Within LDA+U, PdHgF6 in R-3 is found to have a minimum optical phonon frequency ω_min at the Γ point (imaginary modes negative) of 102.4 1/cm. Within DFT-r2SCAN, ordered GaP₀.₇₅Sb₀.₂₅ in I-42m is found to have a minimum optical phonon frequency ω_min at the Γ point (imaginary modes negative) of 88.68 1/cm, an average lattice thermal conductivity at room temperature of 36.93 W m⁻¹ K⁻¹, a lattice thermal conductivity perpendicular to the c axis at room temperature of 38.53 W m⁻¹ K⁻¹, a κL along the c axis at room temperature of 33.73 W m⁻¹ K⁻¹ and a mean κ_lat of the monoisotopic crystal at room temperature of 39.15 W m⁻¹ K⁻¹. β-HfMo2O8 in C2/c (-2% biaxial strain in the (001) plane) was studied in PET-MAD-S 1.6 (machine-learned potential), where its minimum optical phonon frequency ω_min at the Γ point (imaginary modes negative) equals 66.72 1/cm. Mn1 Ni1 O2 in Cmmm (at 8 GPa) was studied in rigid-ion Morse (force field), where its minimum optical phonon frequency ω_min at the Γ point (imaginary modes negative) equals 152.4 1/cm. Within DFT (LDA), Cu6 S2 Se1 in I4/mmm is found to have a minimum optical phonon frequency ω_min at the Γ point (imaginary modes negative) of 35.24 1/cm. B1 F1 Te1 in P3m1 was studied in PET-MAD-S 1.6+D3(BJ) (machine-learned potential), where its minimum optical phonon frequency ω_min at the Γ point (imaginary modes negative) equals 197.2 1/cm, its average lattice thermal conductivity at room temperature equals 14.55 W m⁻¹ K⁻¹, its lattice thermal conductivity perpendicular to the c axis at room temperature equals 20.79 W m⁻¹ K⁻¹, its κL along the c axis at room temperature equals 2.061 W m⁻¹ K⁻¹ and its mean κ_lat of the monoisotopic crystal at room temperature equals 15.11 W m⁻¹ K⁻¹. Within DFT-HSE06, antiperovskite La₃InO in Pm-3m (+2.25% uniaxial strain along [110]) is found to have a minimum optical phonon frequency ω_min at the Γ point (imaginary modes negative) of 79.21 1/cm. Pd3Zn in Pm-3m was studied in PET-MAD-S 1.6 (machine-learned potential), where its minimum optical phonon frequency ω_min at the Γ point (imaginary modes negative) equals 135.9 1/cm. Within SevenNet-0 (machine-learned potential), Ga2 Mg1 in R-3m is found to have a minimum optical phonon frequency ω_min at the Γ point (imaginary modes negative) of 114.6 1/cm. Within DFT-PBEsol, O8 Sn1 Ti3 in P-43m (on the lattice of Zr3SnO8) is found to have a minimum optical phonon frequency ω_min at the Γ point (imaginary modes negative) of -220.1 1/cm. H4PbNCl3 in R3 was studied in DFT-r2SCAN, where its minimum optical phonon frequency ω_min at the Γ point (imaginary modes negative) equals 59.68 1/cm, its orientationally averaged electronic relative permittivity εr,∞ equals 3.275, its directionally averaged long-wavelength refractive index equals 1.810 and its birefringence Δn (ne − no) equals 0.075. Within DFT-PBEsol, Pt1 Ru3 in Pm-3m is found to have a minimum optical phonon frequency ω_min at the Γ point (imaginary modes negative) of 135.7 1/cm. Within WC, Ag3 Rb1 Te2 in P-3m1 (remark: doubtful: it relaxed to a cell whose proportions differ from the given one's by over 8%) is found to have a minimum optical phonon frequency ω_min at the Γ point (imaginary modes negative) of 37.35 1/cm. Within DFT-PBEsol, Al3 N1 P2 in P3m1 is found to have a minimum optical phonon frequency ω_min at the Γ point (imaginary modes negative) of 87.20 1/cm. Within DFT-PBEsol, Ge1 Mn1 N2 in P6₃/mmc is found to have a minimum optical phonon frequency ω_min at the Γ point (imaginary modes negative) of 62.71 1/cm. Pt1 Rh2 Zn1 in Cmmm was studied in DFT-PBEsol, where its minimum optical phonon frequency ω_min at the Γ point (imaginary modes negative) equals 75.08 1/cm.